Simulation summary

MACE-MPA-0 (a learned potential that was trained on PBE), at its own relaxed structure and not DFT's gives tetragonal AuI (space group P42/ncm, No. 138) a cell volume of 316.2 Å³ and a number of formula units Z of 4.
MACE-MPA-0 (machine-learned potential) predicts that tetragonal WAl (space group I41/amd, No. 141) has a unit-cell volume of 239.8 Å³ and a number of atoms in the cell of 16.
DFT (r2SCAN) predicts that orthorhombic Nd3Cu4Ge4 (space group Immm, No. 71) has a volume of the conventional unit cell of 412.7 Å³ and a number of formula units Z of 2.
DFT (PBE) predicts that rhombohedral Zr3Te2S (space group R32, No. 155) has a unit cell volume (hexagonal axes) of 400.1 Å³ and a number of formula units Z of 3.
DFT (LDA) predicts that monoclinic Li2YSbSe4 (space group P2/m, No. 10) has a cell volume (Z = 1) of 173.1 Å³.
PET-MAD-S 1.6 (machine-learned potential) predicts that zinc blende GaAs (space group F-43m, No. 216) has a cell volume V (Z = 4) of 182.6 Å³ and a volume per atom of 22.82 Å³.
DFT (r2SCAN) gives monoclinic Mg3Sc2Co2 (space group C2/m, No. 12) a cell volume V (14 atoms) of 257.2 Å³ and a volume per atom of 18.37 Å³.
DFT (r2SCAN) predicts that triclinic Y2IrO5 (space group P-1, No. 2) has a volume of the conventional unit cell of 210.9 Å³ and a number of atoms in the cell of 16.
r²SCAN+rVV10 gives trigonal CsSnIO6 (space group P312, No. 149) a unit cell volume of 162.8 Å³ and a number of atoms in the cell of 9.
DFT (r2SCAN) gives ErPt2Si (space group Pnma) a unit cell volume (16 atoms) of 273.6 Å³ and a volume per atom of 17.10 Å³.
DFT (PBEsol) gives cubic CrGa (space group Pm-3m, No. 221) a conventional cell volume of 27.28 Å³, a number of atoms in the cell of 2 and a volume per atom of 13.64 Å³.
PET-OMat-S (machine-learned potential) gives monoclinic CdMg3O4 (space group Pm, No. 6) a cell volume of 106.8 Å³ and a number of formula units Z of 1.
DFT (r2SCAN) predicts that rhombohedral CoAuSn4 (space group R-3m, No. 166) has a volume of the unit cell (hexagonal axes, 18 atoms) of 398.2 Å³.
rev-vdW-DF2 gives monoclinic Pb4SSeTe2 (space group Pm, No. 6) a cell volume V of 253.9 Å³, a number of atoms in the cell of 8 and a volume per atom of 31.73 Å³.
DFT (PBEsol) predicts that zinc blende AgCl has a volume of the conventional unit cell of 204.1 Å³ and a number of atoms in the cell of 8.
SevenNet-0 (machine-learned potential) predicts that trigonal Ba3OS2 (space group P-3m1, No. 164) has a cell volume V of 175.4 Å³, a number of atoms in the cell of 6 and a volume per atom of 29.23 Å³.